We ran r2SCAN meta-GGA on YPd2Au5 in Pbam, #55 and found that its mean atoms-in-molecules (AIM) charge on Y is 1.83 e, its mean atoms-in-molecules (AIM) charge on Pd is -0.16 e and its mean atoms-in-molecules (AIM) charge on Au is -0.30 e.
We ran r2SCAN meta-GGA on Y2Zn3Ga5 in Ibam, #72 and found that its mean atoms-in-molecules (AIM) charge on Y is 1.65 e, its mean atoms-in-molecules (AIM) charge on Zn is -0.37 e and its mean atoms-in-molecules (AIM) charge on Ga is -0.44 e.
When Nd4Ge3S12 in R3c, #161 is calculated with r2SCAN meta-GGA, the mean atoms-in-molecules (AIM) charge on Nd is 2.01 e, the mean atoms-in-molecules (AIM) charge on Ge is 1.44 e and the mean atoms-in-molecules (AIM) charge on S is -1.03 e.
When Cs2Pd3Te4 in Fmmm is calculated with r2SCAN+rVV10, the mean atoms-in-molecules (AIM) charge on Cs is 0.77 e, the mean atoms-in-molecules (AIM) charge on Pd is -0.20 e and the mean atoms-in-molecules (AIM) charge on Te is -0.24 e.
We ran r2SCAN meta-GGA on MgZnGa in C2/m, #12 and found that its mean atoms-in-molecules (AIM) charge on Mg is 1.58 e, its mean atoms-in-molecules (AIM) charge on Zn is -0.67 e and its mean atoms-in-molecules (AIM) charge on Ga is -0.91 e.
We ran r2SCAN meta-GGA on Pd5Ga in C2/m, #12 and found that its mean atoms-in-molecules (AIM) charge on Pd is -0.14 e and its mean atoms-in-molecules (AIM) charge on Ga is 0.72 e.
When LaSiTe3 in P21/c, #14 is calculated with r2SCAN+rVV10, the mean atoms-in-molecules (AIM) charge on La is 1.76 e, the mean atoms-in-molecules (AIM) charge on Si is 0.73 e and the mean atoms-in-molecules (AIM) charge on Te is -0.83 e.
When CsCuMnBr6 in P1 is calculated with r2SCAN+U+rVV10, the mean atoms-in-molecules (AIM) charge on Cs is 0.86 e, the mean atoms-in-molecules (AIM) charge on Cu is 0.77 e, the mean atoms-in-molecules (AIM) charge on Mn is 1.42 e and the mean atoms-in-molecules (AIM) charge on Br is -0.51 e.
We ran r2SCAN+rVV10 on Eu3Bi2S4F4 in I4/mmm, #139 and found that its mean atoms-in-molecules (AIM) charge on Eu is 1.78 e, its mean atoms-in-molecules (AIM) charge on Bi is 1.19 e, its mean atoms-in-molecules (AIM) charge on S is -1.09 e and its mean atoms-in-molecules (AIM) charge on F is -0.84 e.
We ran r2SCAN+U on Li4CrO4 in Cmcm, #63 and found that its mean atoms-in-molecules (AIM) charge on Li is 0.89 e, its mean atoms-in-molecules (AIM) charge on Cr is 1.97 e and its mean atoms-in-molecules (AIM) charge on O is -1.38 e.
When Y4SbAs2Te in P2/m, #10 is calculated with r2SCAN+rVV10, the mean atoms-in-molecules (AIM) charge on Y is 1.76 e, the mean atoms-in-molecules (AIM) charge on Sb is -1.76 e, the mean atoms-in-molecules (AIM) charge on As is -1.93 e and the mean atoms-in-molecules (AIM) charge on Te is -1.43 e.
When YbRuIrSi2 in I-4m2, #119 is calculated with r2SCAN meta-GGA, the mean atoms-in-molecules (AIM) charge on Yb is 1.55 e, the mean atoms-in-molecules (AIM) charge on Ru is -0.95 e, the mean atoms-in-molecules (AIM) charge on Ir is -1.84 e and the mean atoms-in-molecules (AIM) charge on Si is 0.62 e.
We ran r2SCAN meta-GGA on LiBi in P4/mmm, #123 and found that its mean atoms-in-molecules (AIM) charge on Li is 0.88 e and its mean atoms-in-molecules (AIM) charge on Bi is -0.88 e.
When Cr2Ir3Zn in P4/mmm, #123 is calculated with r2SCAN meta-GGA, the mean atoms-in-molecules (AIM) charge on Cr is 1.01 e, the mean atoms-in-molecules (AIM) charge on Ir is -0.84 e and the mean atoms-in-molecules (AIM) charge on Zn is 0.50 e.
We ran r2SCAN+rVV10 on Sr2ZrTe4 in Pbam and found that its mean atoms-in-molecules (AIM) charge on Sr is 1.47 e, its mean atoms-in-molecules (AIM) charge on Zr is 1.88 e and its mean atoms-in-molecules (AIM) charge on Te is -1.21 e.
We ran r2SCAN meta-GGA on LaTiRh in P4/nmm and found that its mean atoms-in-molecules (AIM) charge on La is 1.04 e, its mean atoms-in-molecules (AIM) charge on Ti is 1.22 e and its mean atoms-in-molecules (AIM) charge on Rh is -2.26 e.
We ran r2SCAN+U on MnFeNb4O12 in P21, #4 and found that its mean atoms-in-molecules (AIM) charge on Mn is 1.63 e, its mean atoms-in-molecules (AIM) charge on Fe is 1.56 e, its mean atoms-in-molecules (AIM) charge on Nb is 2.84 e and its mean atoms-in-molecules (AIM) charge on O is -1.21 e.
We ran r2SCAN meta-GGA on Ca2MgAu3Zn4 in P-4m2, #115 and found that its mean atoms-in-molecules (AIM) charge on Ca is 1.43 e, its mean atoms-in-molecules (AIM) charge on Mg is 1.49 e, its mean atoms-in-molecules (AIM) charge on Au is -1.35 e and its mean atoms-in-molecules (AIM) charge on Zn is -0.08 e.
When Ag12Au3Ga in P4/mmm, #123 is calculated with r2SCAN meta-GGA, the mean atoms-in-molecules (AIM) charge on Ag is 0.07 e, the mean atoms-in-molecules (AIM) charge on Au is -0.37 e and the mean atoms-in-molecules (AIM) charge on Ga is 0.28 e.
When TbAl3 in R-3m, #166 is calculated with r2SCAN meta-GGA, the mean atoms-in-molecules (AIM) charge on Tb is 1.19 e and the mean atoms-in-molecules (AIM) charge on Al is -0.40 e.
We ran r2SCAN meta-GGA on CrNi14Si in P4/mmm, #123 and found that its mean atoms-in-molecules (AIM) charge on Cr is 0.85 e, its mean atoms-in-molecules (AIM) charge on Ni is -0.09 e and its mean atoms-in-molecules (AIM) charge on Si is 0.38 e.
When BaSrIrCu in R3m, #160 is calculated with r2SCAN+rVV10, the mean atoms-in-molecules (AIM) charge on Ba is 0.92 e, the mean atoms-in-molecules (AIM) charge on Sr is 0.90 e, the mean atoms-in-molecules (AIM) charge on Ir is -1.48 e and the mean atoms-in-molecules (AIM) charge on Cu is -0.34 e.
We ran r2SCAN+rVV10 on AlSb2Te2BrCl4 in C2/c, #15 and found that its mean atoms-in-molecules (AIM) charge on Al is 2.46 e, its mean atoms-in-molecules (AIM) charge on Sb is 0.84 e, its mean atoms-in-molecules (AIM) charge on Te is -0.16 e, its mean atoms-in-molecules (AIM) charge on Br is -0.58 e and its mean atoms-in-molecules (AIM) charge on Cl is -0.81 e.
When MoCoNi2 in Cmcm, #63 is calculated with r2SCAN meta-GGA, the mean atoms-in-molecules (AIM) charge on Mo is 0.73 e, the mean atoms-in-molecules (AIM) charge on Co is -0.13 e and the mean atoms-in-molecules (AIM) charge on Ni is -0.30 e.